Computed values

## Sr$_{2}$ZnWO$_{6}$ in Fm$\bar{3}$m, cubic
r2SCAN results
cell volume: 505.0 Å³
number of formula units Z: 4

## HfIr in F-43m
PBE results
unit cell volume (8 atoms): 211.5 Å³
volume per atom: 26.44 Å³

## Ce$_{3}$Pr$_{5}$N$_{8}$ in R$\bar{3}$m, rhombohedral
r2SCAN results
unit cell volume (hexagonal axes): 820.8 Å³
number of formula units Z: 3

## Ca$_{2}$TeCl$_{2}$ in P$\bar{3}$m1, trigonal
vdW-DF3-opt2 results
cell volume V (Z = 1): 137.4 Å³

## CsKRb2Mg4Sb4 in I4mm
PET-OMAD-S (machine-learned potential) results
unit cell volume: 797.2 Å³
number of formula units Z: 2

## Sr$_{2}$GaAsN$_{4}$ in P4mm, tetragonal
PBEsol results
volume of the conventional unit cell: 112.5 Å³
number of atoms in the cell: 8

## half-Heusler ZrCoSb
r2SCAN results
unit cell volume (Z = 4): 223.1 Å³

## WNi$_{3}$ in P6$_{3}$/mmc, hexagonal
r²SCAN-L results
volume of the unit cell (Z = 2): 94.83 Å³

## MgVPO$_{6}$ in Cm, monoclinic
LDA results
conventional cell volume (18 atoms): 201.5 Å³
volume per atom: 11.19 Å³

## Au$_{3}$Li$_{7}$ in C2/m, monoclinic
r2SCAN results
cell volume V (20 atoms): 304.5 Å³

## Lu in P63/mmc
rev-vdW-DF2 results
unit cell volume (2 atoms): 55.28 Å³

## Ca$_{3}$BAsO$_{3}$ in P6$_{3}$/mmc, hexagonal
r2SCAN results
volume of the conventional unit cell (Z = 2): 269.9 Å³